Computed values

r2SCAN gives AgCu2VSe4 (P-42m, No. 111) (absolute temperature 600 K) a lattice thermal conductivity (kL) of 1.5 W/(m K), a lattice thermal conductivity without isotope scattering of 1.5 W/(m K), a lattice thermal conductivity at a grain size of 100 nm of 1.0 W/(m K), a lattice thermal diffusivity (D_lat) of 0.90 mm²/s, a volumetric heat capacity at constant volume of 1.70 MJ/(m³ K) and a heat-capacity-weighted relative anharmonic linewidth (% of phonon frequency) of 5.3.

HSE06 predicts that KNb3Cl8 (P3m1, No. 156) has a calculated smallest direct gap of 1.77 eV.